Computed values

Calculations on tetragonal Ba4AuZn (P4/mmm) with r2SCAN+rVV10 yield a magnetization of 0.029 T and a spin polarization at EF of 0.0 %.
Calculations on tetragonal MgNiAu6 (P4/mmm) with r²SCAN yield a magnetization of 0.020 T and a spin polarization at EF of -7 %.